Simulation summary

[HSE06] amorphous Hf2Si2O5N2, Mo on Hf's site, mean over sites (remark: this method missed its lab check in oxides; a learned potential made the glass): E_t − E_V, vertical transition +2 → +1 = 2.18 eV, +2 → +1 charge transition level below the conduction band bottom, atoms fixed in the relaxed structure of charge state +2 = 2.21 eV, E_t − E_V, vertical transition +1 → 0 = 2.95 eV, +1 → 0 charge transition level below the conduction band bottom, atoms fixed in the relaxed structure of charge state +1 = 1.43 eV, E_t − E_V, vertical transition 0 → +1 = 0.77 eV, 0 → +1 charge transition level below the conduction band bottom, atoms fixed in the relaxed structure of charge state 0 = 3.62 eV
[DD-RSH-CAM] SrSc2F8 [C2/m], interstitial H: transition level (1+/1-) above E_v = 8.98 eV, transition level (1+/1-) below E_c = 2.97 eV
[r2SCAN] tetragonal Ti2Ir9Zn [P4/mmm]: interband ε_2 at 0.5 eV = 84, interband ε_2 at 0.75 eV = 60, interband ε_2 at 1 eV = 53, interband ε_2 at 1.25 eV = 50, interband ε_2 at 1.5 eV = 34, interband ε_2 at 2 eV = 34
[r2SCAN with HSE06 band edges] monoclinic LuY3O6 [C2], Zr_Lu, site 2a at 0 0.5 0: number of unpaired electrons (q = +1) = 0.00, number of unpaired electrons (q = 0) = 1, number of unpaired electrons (q = -1) = 0.00
[r2SCAN] a-La0.8Y0.2O1.09N0.27–MoSe2 monolayer interface (remark: a learned potential made the glass; this method failed its lab check): dielectric film density = 5.688 g cm⁻³, high-frequency dielectric constant of the insulator = 4.686
[r2SCAN] monoclinic Mg3PdGa3 [C2/m]: elastic constant C11 = 143 GPa, elastic constant C12 = 45.3 GPa, elastic constant C13 = 46.5 GPa, elastic constant C22 = 67.0 GPa, elastic constant C23 = 48.4 GPa, elastic constant C33 = 136 GPa
[r2SCAN+U] CuBe2CoO4 [R-3m]: mean sound velocity (Debye average) = 5.00 km s⁻¹, max. P-wave velocity V_P over all directions = 10.06 km s⁻¹, slowest speed of sound in any crystal direction = 3.46 km s⁻¹, longitudinal acoustic impedance of the polycrystalline aggregate = 42.5 MRayl, minimum lattice thermal conductivity at 300 K (Cahill model) = 1.65 W/(m·K)
[r2SCAN] monoclinic Sc8CuTe3 [Pm]: density of states at the Fermi level with spin-orbit coupling = 0.84 per eV per atom
[r2SCAN] hexagonal MgHfZn4 [P6/mmm]: elastic constant C11 = 207 GPa, elastic constant C12 = 47.6 GPa, elastic constant C13 = 30.3 GPa, elastic constant C33 = 135 GPa, elastic constant C44 = 33.4 GPa
[r2SCAN] BaIn3Sn [Imm2]: shear modulus G = 10.3 GPa, elastic modulus = 28.5 GPa, Poisson's ratio = 0.38, volumetric mass density = 6.40 g cm⁻³, K = 39.6 GPa, universal anisotropy factor A_U = 13
[rev-vdW-DF2] Mo2VReS8 [Imm2], +1.2% biaxial strain in the (010) plane: CBM effective mass = 0.77 m_0
[PBEsol] monoclinic Ti6C5S [C2/m]: DOS near E_F (about ±0.4 eV) = 0.301 states/eV per atom